Calculated properties

- tetragonal In₂S₃, iron-on-indium substitution (FeIn), site 16h at 0 0.02 0.67: r2SCAN with HSE06 band edges zero-phonon line for electron capture in charge state +1 1.37 eV, E_rel (e⁻ capture at q = +1) 0.50 eV, avg. phonon energy (e⁻ capture at q = +1) 30 meV, lower limit of the Huang-Rhys parameter for electron capture at q = +1 16.8, configuration-coordinate crossing-point barrier for electron capture by the +1 charge state 0.38 eV, E_em (radiative e⁻ capture, initial charge +1) 0.87 eV
- As₄SnSr₃ in Pnma, silicon-on-arsenic substitution (SiAs), site 8d at 0.13 0.53 0.96: r2SCAN+rVV10 with HSE06 band edges zero-phonon line for electron capture in charge state 0 0.84 eV, E_rel (e⁻ capture at q = 0) 0.22 eV, avg. phonon energy (e⁻ capture at q = 0) 22 meV, lower limit of the Huang-Rhys parameter for electron capture at q = 0 10.1, configuration-coordinate crossing-point barrier for electron capture by the 0 charge state 0.44 eV, E_em (radiative e⁻ capture, initial charge 0) 0.62 eV
- tetragonal scheelite BiVO4 in I41/a, interstitial V: r2SCAN with HSE06 band edges (remark: further charges may be stable) zero-phonon line for electron capture in charge state +5 1.87 eV, E_rel (e⁻ capture at q = +5) 0.59 eV, avg. phonon energy (e⁻ capture at q = +5) 58 meV, E_em (radiative e⁻ capture, initial charge +5) 1.28 eV, spectral width of the emission at T = 300 K (e⁻ capture, initial q = +5) 0.49 eV
- scheelite LuNbO₄, native oxygen interstitial (Oᵢ): r2SCAN with HSE06 band edges zero-phonon line for electron capture in charge state 0 2.69 eV, configuration-coordinate crossing-point barrier for electron capture by the 0 charge state 0.02 eV
- anatase (O₂Ti), interstitial magnesium atom (Mgᵢ): DD-RSH-CAM (remark: further charges may be stable) E_ZPL (hole capture, initial charge +1) 3.97 eV, reorganisation energy λ for hole capture by a centre of charge +1 0.94 eV, mean phonon energy ħω for hole capture at q = +1 94 meV, classical activation energy for non-radiative capture of a hole by the defect with charge +1 2.45 eV, emission maximum assuming radiative hole capture by a center of charge +1 3.03 eV
- SrZn2As2 in P-3m1, As vacancy: r2SCAN with HSE06 band edges (remark: further charges may be stable) E_ZPL (hole capture, initial charge -1) 0.75 eV, reorganisation energy λ for hole capture by a centre of charge -1 0.60 eV
- α-YSF in P4/nmm, interstitial F: r2SCAN with HSE06 band edges E_ZPL (hole capture, initial charge -1) 1.60 eV, reorganisation energy λ for hole capture by a centre of charge -1 0.81 eV, mean phonon energy ħω for hole capture at q = -1 23 meV, lower bound on the Huang–Rhys factor S for hole capture in charge state -1 35.8, classical activation energy for non-radiative capture of a hole by the defect with charge -1 0.19 eV, emission maximum assuming radiative hole capture by a center of charge -1 0.79 eV
- Ca₃MgO₄ in Cmmm, magnesium-site vacancy (VMg): r2SCAN with HSE06 band edges zero-phonon line for electron capture in charge state -1 4.28 eV, E_rel (e⁻ capture at q = -1) 1.06 eV, avg. phonon energy (e⁻ capture at q = -1) 52 meV, lower limit of the Huang-Rhys parameter for electron capture at q = -1 20.4, configuration-coordinate crossing-point barrier for electron capture by the -1 charge state 2.43 eV, E_em (radiative e⁻ capture, initial charge -1) 3.22 eV
- CaGe2O5 in P-1, interstitial Ge: r2SCAN with HSE06 band edges (remark: further charges may be stable) zero-phonon line for electron capture in charge state +3 2.59 eV, E_rel (e⁻ capture at q = +3) 1.60 eV, avg. phonon energy (e⁻ capture at q = +3) 42 meV, configuration-coordinate crossing-point barrier for electron capture by the +3 charge state 0.15 eV, E_em (radiative e⁻ capture, initial charge +3) 0.99 eV, spectral width of the emission at T = 300 K (e⁻ capture, initial q = +3) 0.75 eV
- GeInO₃ in P3̄1m, oxygen-site vacancy (VO): r2SCAN with HSE06 band edges zero-phonon line for electron capture in charge state +1 1.50 eV, E_rel (e⁻ capture at q = +1) 0.82 eV, avg. phonon energy (e⁻ capture at q = +1) 44 meV, lower limit of the Huang-Rhys parameter for electron capture at q = +1 18.7, configuration-coordinate crossing-point barrier for electron capture by the +1 charge state 0.14 eV, E_em (radiative e⁻ capture, initial charge +1) 0.68 eV
- MgMoO₄·H₂O in P1̄, aluminum-on-magnesium substitution (AlMg): r2SCAN with HSE06 band edges (remark: further charges may be stable) E_ZPL (hole capture, initial charge 0) 4.87 eV, reorganisation energy λ for hole capture by a centre of charge 0 0.49 eV, mean phonon energy ħω for hole capture at q = 0 106 meV, lower bound on the Huang–Rhys factor S for hole capture in charge state 0 4.7, classical activation energy for non-radiative capture of a hole by the defect with charge 0 9.71 eV, emission maximum assuming radiative hole capture by a center of charge 0 4.38 eV
- kotoite (B₂Mg₃O₆), germanium-on-boron substitution (GeB): r2SCAN with HSE06 band edges E_ZPL (hole capture, initial charge -1) 4.52 eV, reorganisation energy λ for hole capture by a centre of charge -1 1.65 eV, mean phonon energy ħω for hole capture at q = -1 97 meV, lower bound on the Huang–Rhys factor S for hole capture in charge state -1 17.0, classical activation energy for non-radiative capture of a hole by the defect with charge -1 1.25 eV, emission maximum assuming radiative hole capture by a center of charge -1 2.87 eV
- 1T-PtS₂, chlorine-on-sulfur substitution (ClS): r2SCAN+rVV10 with HSE06 band edges E_ZPL (hole capture, initial charge 0) 0.77 eV, reorganisation energy λ for hole capture by a centre of charge 0 0.19 eV, mean phonon energy ħω for hole capture at q = 0 28 meV, lower bound on the Huang–Rhys factor S for hole capture in charge state 0 6.6, classical activation energy for non-radiative capture of a hole by the defect with charge 0 0.45 eV, emission maximum assuming radiative hole capture by a center of charge 0 0.58 eV
- beta-K2CO3 in C2/c, Na on K's site, site 4a at 0 0 0: r2SCAN with HSE06 band edges zero-phonon line for electron capture in charge state +1 4.66 eV, E_rel (e⁻ capture at q = +1) 1.07 eV, avg. phonon energy (e⁻ capture at q = +1) 75 meV, configuration-coordinate crossing-point barrier for electron capture by the +1 charge state 3.01 eV, E_em (radiative e⁻ capture, initial charge +1) 3.59 eV, spectral width of the emission at T = 300 K (e⁻ capture, initial q = +1) 0.71 eV
- C₁₁H₁₆Cl₃N₅Pd in P1̄, selenium-on-chlorine substitution (SeCl), site 2i at 0.05 0.89 0.79: r2SCAN+rVV10 with HSE06 band edges E_ZPL (hole capture, initial charge -1) 2.21 eV, reorganisation energy λ for hole capture by a centre of charge -1 0.23 eV, mean phonon energy ħω for hole capture at q = -1 102 meV, classical activation energy for non-radiative capture of a hole by the defect with charge -1 4.24 eV, emission maximum assuming radiative hole capture by a center of charge -1 1.98 eV, full width at half maximum of the emission band at 300 K for hole capture at charge -1 0.37 eV
- MgO₆Sr₂U in P2₁/c, strontium-site vacancy (VSr): r2SCAN with HSE06 band edges zero-phonon line for electron capture in charge state +1 2.94 eV, E_rel (e⁻ capture at q = +1) 1.13 eV, avg. phonon energy (e⁻ capture at q = +1) 89 meV, lower limit of the Huang-Rhys parameter for electron capture at q = +1 12.7, configuration-coordinate crossing-point barrier for electron capture by the +1 charge state 0.73 eV, E_em (radiative e⁻ capture, initial charge +1) 1.81 eV
- B₃O₆Y in Ibam, native oxygen interstitial (Oᵢ): r2SCAN with HSE06 band edges (remark: further charges may be stable) zero-phonon line for electron capture in charge state -1 4.73 eV, E_rel (e⁻ capture at q = -1) 1.70 eV, E_em (radiative e⁻ capture, initial charge -1) 3.03 eV, spectral width of the emission at T = 300 K (e⁻ capture, initial q = -1) 0.98 eV
- Se₃TeZn₄ in P4̄3m, tellurium-site vacancy (VTe): r2SCAN+rVV10 with HSE06 band edges (remark: further charges may be stable) E_ZPL (hole capture, initial charge +1) 1.40 eV, reorganisation energy λ for hole capture by a centre of charge +1 1.06 eV, mean phonon energy ħω for hole capture at q = +1 13 meV, lower bound on the Huang–Rhys factor S for hole capture in charge state +1 80.8, classical activation energy for non-radiative capture of a hole by the defect with charge +1 0.03 eV
- orthorhombic CaH₂, hydrogen-site vacancy (VH), site 4c at 0.36 0.25 0.43: r2SCAN with HSE06 band edges (remark: further charges may be stable) E_ZPL (hole capture, initial charge 0) 2.74 eV, reorganisation energy λ for hole capture by a centre of charge 0 0.89 eV, mean phonon energy ħω for hole capture at q = 0 89 meV, lower bound on the Huang–Rhys factor S for hole capture in charge state 0 10.0, classical activation energy for non-radiative capture of a hole by the defect with charge 0 0.95 eV, emission maximum assuming radiative hole capture by a center of charge 0 1.84 eV
- O₂RbTm in R3̄m, oxygen-site vacancy (VO): r2SCAN with HSE06 band edges (remark: further charges may be stable) E_ZPL (hole capture, initial charge +1) 2.65 eV, reorganisation energy λ for hole capture by a centre of charge +1 0.71 eV, mean phonon energy ħω for hole capture at q = +1 45 meV, lower bound on the Huang–Rhys factor S for hole capture in charge state +1 15.8, classical activation energy for non-radiative capture of a hole by the defect with charge +1 1.33 eV, emission maximum assuming radiative hole capture by a center of charge +1 1.94 eV
- Sr4SbAsO in I4mm, Li on Sr's site, site 4b at 0 0.5 0.16: r2SCAN+rVV10 with HSE06 band edges (remark: further charges may be stable) zero-phonon line for electron capture in charge state 0 1.59 eV, E_rel (e⁻ capture at q = 0) 0.36 eV, avg. phonon energy (e⁻ capture at q = 0) 25 meV, lower limit of the Huang-Rhys parameter for electron capture at q = 0 14.4, configuration-coordinate crossing-point barrier for electron capture by the 0 charge state 1.03 eV, E_em (radiative e⁻ capture, initial charge 0) 1.22 eV
- Ga8SbAs7 in F-43m, Sb on Ga's site, site 16e at 0.62 0.62 0.62: r2SCAN with HSE06 band edges (remark: further charges may be stable) zero-phonon line for electron capture in charge state +2 0.58 eV, E_rel (e⁻ capture at q = +2) 0.18 eV, avg. phonon energy (e⁻ capture at q = +2) 21 meV, lower limit of the Huang-Rhys parameter for electron capture at q = +2 8.5, configuration-coordinate crossing-point barrier for electron capture by the +2 charge state 0.23 eV, E_em (radiative e⁻ capture, initial charge +2) 0.40 eV
- Ag₂GeO₃ in P2₁2₁2₁, aluminum-on-germanium substitution (AlGe): r2SCAN with HSE06 band edges (remark: further charges may be stable) zero-phonon line for electron capture in charge state 0 0.74 eV, E_rel (e⁻ capture at q = 0) 0.49 eV, avg. phonon energy (e⁻ capture at q = 0) 48 meV, lower limit of the Huang-Rhys parameter for electron capture at q = 0 10.2, configuration-coordinate crossing-point barrier for electron capture by the 0 charge state 0.03 eV
- PSrTe₃ in P2₁/c, strontium-site vacancy (VSr): r2SCAN+rVV10 with HSE06 band edges (remark: further charges may be stable) zero-phonon line for electron capture in charge state -1 1.16 eV, E_rel (e⁻ capture at q = -1) 0.51 eV, avg. phonon energy (e⁻ capture at q = -1) 17 meV, lower limit of the Huang-Rhys parameter for electron capture at q = -1 30.9, configuration-coordinate crossing-point barrier for electron capture by the -1 charge state 0.21 eV, E_em (radiative e⁻ capture, initial charge -1) 0.65 eV
- HfS₂ in Fd3̄m, phosphorus-on-sulfur substitution (PS): r2SCAN with HSE06 band edges (remark: further charges may be stable) E_ZPL (hole capture, initial charge -1) 0.73 eV, reorganisation energy λ for hole capture by a centre of charge -1 0.36 eV, mean phonon energy ħω for hole capture at q = -1 19 meV, lower bound on the Huang–Rhys factor S for hole capture in charge state -1 18.6, classical activation energy for non-radiative capture of a hole by the defect with charge -1 0.10 eV, emission maximum assuming radiative hole capture by a center of charge -1 0.37 eV
- perovskite F₃KMg, oxygen-on-fluorine substitution (OF): r2SCAN with HSE06 band edges E_ZPL (hole capture, initial charge -1) 4.98 eV, reorganisation energy λ for hole capture by a centre of charge -1 1.64 eV, mean phonon energy ħω for hole capture at q = -1 53 meV, lower bound on the Huang–Rhys factor S for hole capture in charge state -1 31.2, emission maximum assuming radiative hole capture by a center of charge -1 3.34 eV
- CaSeSrTe in R3m, lithium-on-calcium substitution (LiCa): r2SCAN+rVV10 with HSE06 band edges (remark: further charges may be stable) zero-phonon line for electron capture in charge state 0 2.10 eV
- rock-salt MgS in Fm-3m, V on Mg's site: r2SCAN with HSE06 band edges zero-phonon line for electron capture in charge state +1 2.35 eV, E_rel (e⁻ capture at q = +1) 0.49 eV, avg. phonon energy (e⁻ capture at q = +1) 42 meV, lower limit of the Huang-Rhys parameter for electron capture at q = +1 11.8, configuration-coordinate crossing-point barrier for electron capture by the +1 charge state 1.75 eV, E_em (radiative e⁻ capture, initial charge +1) 1.86 eV
- C16H14CuIN2S3 in P-1, H vacancy, site 2i at 0.18 0.92 0.2: r2SCAN+rVV10 with HSE06 band edges (remark: further charges may be stable) E_ZPL (hole capture, initial charge -1) 1.76 eV, reorganisation energy λ for hole capture by a centre of charge -1 0.43 eV, emission maximum assuming radiative hole capture by a center of charge -1 1.33 eV
- γ-Ge3N4 in Fd-3m, N vacancy: r2SCAN with HSE06 band edges zero-phonon line for electron capture in charge state +2 2.52 eV, avg. phonon energy (e⁻ capture at q = +2) 51 meV, E_em (radiative e⁻ capture, initial charge +2) 1.69 eV
- LuMoNa₂O₈P in Ibca, antisite molybdenum on the lutetium sublattice (MoLu): r2SCAN with HSE06 band edges zero-phonon line for electron capture in charge state +2 3.32 eV, E_rel (e⁻ capture at q = +2) 1.40 eV, avg. phonon energy (e⁻ capture at q = +2) 71 meV, lower limit of the Huang-Rhys parameter for electron capture at q = +2 19.7, configuration-coordinate crossing-point barrier for electron capture by the +2 charge state 0.66 eV, E_em (radiative e⁻ capture, initial charge +2) 1.92 eV
- C₈H₂₀Cl₄N₂Pb in P2₁/c, hydrogen-site vacancy (VH), site 4e at 0.48 0.71 0.28: r2SCAN+rVV10 with HSE06 band edges (remark: further charges may be stable; By its imaginary polar vibration the perfect crystal would distort at 0 K, and these numbers are for the undistorted form) zero-phonon line for electron capture in charge state +1 3.21 eV, configuration-coordinate crossing-point barrier for electron capture by the +1 charge state 0.00 eV